First-principles data

zinc-blende cadmium sulfide in No. 216 by PET-OMAD-S (machine-learned potential) → unit-cell volume 197.9 Å³, number of atoms in the cell 8, volume per atom 24.74 Å³